OFR2 predicts that HfTlS₂Cl (P2₁/m) has a cell volume (10 atoms) of 254.5 Å³.

PET-OMat-S (machine-learned potential) gives Ti₃HfSi₄ (Pm) a conventional cell volume of 124.4 Å³, a number of formula units Z of 1 and a volume per atom of 15.55 Å³.

r2SCAN gives BaMnCoP2 (P4/mmm) a conventional cell volume of 389.4 Å³ and a number of formula units Z of 4.

r2SCAN predicts that Ti₈N₇ (Fm3̄m) has a volume of the conventional unit cell of 603.6 Å³, a number of atoms in the cell of 60 and a volume per atom of 10.06 Å³.

r2SCAN gives SnIrNiMnV₄ (Pmmm) a cell volume (Z = 1) of 112.9 Å³ and a volume per atom of 14.11 Å³.

HSE06+D3 gives MoSe2 (P63/mmc) a cell volume (Z = 2) of 112.9 Å³.

LDA+U predicts that Pd₃YbB (Pm3̄m) has a unit cell volume (Z = 1) of 74.09 Å³.

TM predicts that VAlNaO₄ (I4̄) has a conventional cell volume of 198.8 Å³ and a number of atoms in the cell of 14.

SevenNet-0+D3(BJ) (machine-learned potential) gives HgRbKTe (F4̄3m) a volume of the conventional unit cell of 578.6 Å³, a number of formula units Z of 4 and a volume per atom of 36.16 Å³.

r2SCAN gives Ba₄Ge₃S₉Cl₂ (P6₃) a volume of the conventional unit cell of 1031 Å³ and a number of formula units Z of 2.

r2SCAN gives B1 LiH a unit cell volume of 64.24 Å³ and a number of atoms in the cell of 8.

PBE+D3 predicts that Heusler Mn2VGa (Fm-3m) has a volume of the conventional unit cell of 190.4 Å³, a number of atoms in the cell of 16 and a volume per atom of 11.90 Å³.